Calculated properties

HfAl₂Ge (I4/mmm) / r²SCAN, harmonic / ratio of the lowest phonon gap's upper edge to its lower (1 if there is no gap) by r2SCAN 1 / zero-point energy by r2SCAN 36.4 meV per atom / vibrational entropy at 298 K by r2SCAN 119.6 J/(mol K)
TaAu₄ (I4/mmm) / r²SCAN, harmonic / ratio of the lowest phonon gap's upper edge to its lower (1 if there is no gap) by r2SCAN 1 / zero-point energy by r2SCAN 18.0 meV per atom / vibrational entropy at 298 K by r2SCAN 230.0 J/(mol K)
FeB-type TiSi (Pnma) / r²SCAN, harmonic / ratio of the lowest phonon gap's upper edge to its lower (1 if there is no gap) by r2SCAN 1.05 / zero-point energy by r2SCAN 55.3 meV per atom / vibrational entropy at 298 K by r2SCAN 39.4 J/(mol K) [lab value: standard entropy = 49 J/(mol K) (orthorhombic, 298 K)]
Cs₂Ba₂SbP (Cmm2), element: Ba / r²SCAN+rVV10, harmonic / ratio of the lowest phonon gap's upper edge to its lower (1 if there is no gap) by r2SCAN 1.19 / zero-point energy by r2SCAN 14.9 meV per atom / vibrational entropy at 298 K by r2SCAN 327.6 J/(mol K) / mean frequency of Ba's vibrations by r2SCAN 78 cm⁻¹ / mean force constant of Ba by r2SCAN 60 N/m
Ni₄CuBe₈ (R-3m) / r²SCAN, harmonic / ratio of the lowest phonon gap's upper edge to its lower (1 if there is no gap) by r2SCAN 1.15 / zero-point energy by r2SCAN 67.9 meV per atom / vibrational entropy at 298 K by r2SCAN 226 J/(mol K) / harmonic heat capacity per volume at 298 K by r2SCAN 3.62 MJ/(m³·K)
monoclinic SrNb₂O₆ / r²SCAN, harmonic / ratio of the lowest phonon gap's upper edge to its lower (1 if there is no gap) by r2SCAN 1.06 / zero-point energy by r2SCAN 66.7 meV per atom / vibrational entropy at 298 K by r2SCAN 175.5 J/(mol K) [lab value: standard entropy = 173.9 J/(mol K) (298.15 K, low-temperature heat capacity)]
Al3BC (P63cm) / r²SCAN, harmonic / ratio of the lowest phonon gap's upper edge to its lower (1 if there is no gap) by r2SCAN 1.02 / zero-point energy by r2SCAN 83.4 meV per atom / vibrational entropy at 298 K by r2SCAN 65.0 J/(mol K)
Fe₆GeTe₆S₂ (C222) / r²SCAN+rVV10, harmonic / ratio of the lowest phonon gap's upper edge to its lower (1 if there is no gap) by r2SCAN 1.04 / zero-point energy by r2SCAN 30.0 meV per atom / vibrational entropy at 298 K by r2SCAN 554 J/(mol K)
CaZn5 (P6/mmm) / r²SCAN, harmonic / ratio of the lowest phonon gap's upper edge to its lower (1 if there is no gap) by r2SCAN 1 / zero-point energy by r2SCAN 25.7 meV per atom / vibrational entropy at 298 K by r2SCAN 225.0 J/(mol K)
NiAs-type ScTe / r²SCAN, harmonic / ratio of the lowest phonon gap's upper edge to its lower (1 if there is no gap) by r2SCAN 1 / zero-point energy by r2SCAN 26.4 meV per atom / vibrational entropy at 298 K by r2SCAN 74.2 J/(mol K)
Ti₄MoN₂ (I4/mmm) / r²SCAN, harmonic / ratio of the lowest phonon gap's upper edge to its lower (1 if there is no gap) by r2SCAN 1.34 / zero-point energy by r2SCAN 58.3 meV per atom / vibrational entropy at 298 K by r2SCAN 141.4 J/(mol K)
CdAl₂ (P-3m1) / r²SCAN, harmonic / ratio of the lowest phonon gap's upper edge to its lower (1 if there is no gap) by r2SCAN 1 / zero-point energy by r2SCAN 29.5 meV per atom / vibrational entropy at 298 K by r2SCAN 107.4 J/(mol K)